Compound	Space group	Method	Result
Ba2FeAuN	P4/mmm	r2SCAN+rVV10	cell volume V (Z = 1) 122.6 Å³; volume per atom 24.53 Å³
SnSi3O8	P3	GGA-PBEsol	unit-cell volume (12 atoms) 210.4 Å³
NdAsSe	Pnma	r2SCAN+rVV10	unit cell volume 289.4 Å³; number of formula units Z 4
NiAg2Ir4	Cm	MACE-MPA-0 (machine-learned potential)	unit cell volume 204.6 Å³; number of formula units Z 2; volume per atom 14.61 Å³
romarchite (SnO)	-	PBE+D3	volume of the unit cell 73.74 Å³; number of formula units Z 2
BaSrO2	I4_1/amd	HSEsol	volume of the unit cell 297.3 Å³; number of formula units Z 4; volume per atom 18.58 Å³
DyMg3	Fm-3m	GGA-PBE	volume of the conventional unit cell 391.5 Å³; number of formula units Z 4; volume per atom 24.47 Å³
CaZn2Pd3	P6/mmm	PET-OMat-S (machine-learned potential)	unit cell volume 109.5 Å³; number of atoms in the cell 6
SiAs	I4mm	LDA	unit cell volume 71.72 Å³; number of formula units Z 2
Ag2MoO4	Fd-3m	GGA-PBE	conventional cell volume 839.4 Å³; number of formula units Z 8
As4Se5	P2_1/m	r2SCAN+D3(BJ)	cell volume (18 atoms) 500.1 Å³
MgZr(SO4)3	R3c	r²SCAN	conventional cell volume (hexagonal axes, 102 atoms) 1490 Å³; volume per atom 14.61 Å³
Ge2W2S3Se5	P3m1	rev-vdW-DF2	cell volume V 247.1 Å³; number of formula units Z 1
InGa3P2Sb2	P-4m2	AM05	volume of the conventional unit cell 205.1 Å³; number of atoms in the cell 8
MgGaAlO4	Imma	r²SCAN	volume of the unit cell (28 atoms) 271.9 Å³
MnTa3O6	P6_3/mcm	GGA-PBE	cell volume V (Z = 2) 250.8 Å³
Pt2ZnAu	C2/c	PET-OMAD-S (machine-learned potential)	conventional cell volume 241.4 Å³; number of atoms in the cell 16
Ti5Nb4Ir	P4/mmm	PET-OMAD-S (machine-learned potential)	unit cell volume (10 atoms) 162.5 Å³
WO2	Pa-3	PET-OMAD-S (machine-learned potential)	cell volume 121.2 Å³; number of atoms in the cell 12
MgSi2P2Cl2	R-3m	r2SCAN+rVV10	unit cell volume (hexagonal axes) 449.4 Å³; number of atoms in the cell 21
FeCo2Ni2	R3m	GGA-PBEsol	unit cell volume (hexagonal axes) 158.0 Å³; number of atoms in the cell 15; volume per atom 10.53 Å³
CeY5TaN8	Immm	r²SCAN	unit cell volume (Z = 2) 450.6 Å³; volume per atom 15.02 Å³
YZn3As3	P6_3/mmc	SevenNet-0 (machine-learned potential)	volume of the conventional unit cell (14 atoms) 307.4 Å³
Sr2SSe	R-3m	PET-OMat-S+D3(BJ) (machine-learned potential)	conventional cell volume (hexagonal axes, 12 atoms) 341.0 Å³